Computed values

According to r2SCAN, W2GeSi3 (C2) has a conventional cell volume of 165.3 Å³ and a number of formula units Z of 2.
According to r2SCAN+rVV10, Gd2NiSiI (P63mc) has a cell volume (10 atoms) of 236.0 Å³ and a volume per atom of 23.60 Å³.
According to MACE-MPA-0 (machine-learned potential), Zn3Al (R-3m) has a volume of the conventional unit cell (hexagonal axes) of 186.9 Å³, a number of formula units Z of 3 and a volume per atom of 15.57 Å³.
According to MACE-MPA-0 (machine-learned potential), Hf3Ag2 (I4/mmm) has a cell volume (Z = 2) of 202.0 Å³ and a volume per atom of 20.20 Å³.
At the r2SCAN level, BaGe3 (P6_3/mmc) shows a cell volume V (8 atoms) of 208.5 Å³.
According to PBEsol, MgZr4N5 (I4/m) has a unit cell volume (Z = 2) of 230.8 Å³ and a volume per atom of 11.54 Å³.
At the r2SCAN level, Hf3Ge2 (P4/mbm) shows a cell volume of 187.5 Å³ and a number of atoms in the cell of 10.
According to PBE, ordered PdGe0.5Si0.5 (P2_1) has a volume of the unit cell (8 atoms) of 126.2 Å³.
According to r2SCAN, SrPdGaAl (R3m) has a unit-cell volume (hexagonal axes, 12 atoms) of 276.2 Å³ and a volume per atom of 23.02 Å³.
At the r2SCAN+U level, CsNaFeO3 (Cmcm) shows a conventional cell volume (24 atoms) of 366.5 Å³.
According to PBEsol, Cd2STe (R3m) has a unit cell volume (hexagonal axes) of 348.2 Å³ and a number of formula units Z of 3.
At the PBEsol level, Co3In2 (P4/mmm) shows a unit-cell volume (10 atoms) of 137.8 Å³.
At the r2SCAN level, FePd3 (I4/mmm) shows a volume of the unit cell of 115.1 Å³, a number of formula units Z of 2 and a volume per atom of 14.39 Å³.
According to r2SCAN, In4Ni4BiSb3 (P-43m) has a unit cell volume (12 atoms) of 245.5 Å³.
At the HSE06 level, WFeRu6 (P4/mmm) (remark: not the ground state; doubtful) shows a cell volume (8 atoms) of 110.2 Å³.
At the r2SCAN level, Rb2LiInF6 (Fm-3m) shows a cell volume of 588.7 Å³, a number of atoms in the cell of 40 and a volume per atom of 14.72 Å³.